Pt₂CuAl in P4/mmm, no. 123 was studied in DFT (PBEsol), where its second-order elastic constant C13 equals 186.3 GPa, its second-order elastic constant C33 equals 280.0 GPa, its second-order elastic constant C44 equals 113.7 GPa, its ν (Hill average) equals 0.315, its aggregate compressional wave velocity VP equals 4.869 km s⁻¹ and its polycrystalline transverse sound velocity equals 2.529 km s⁻¹.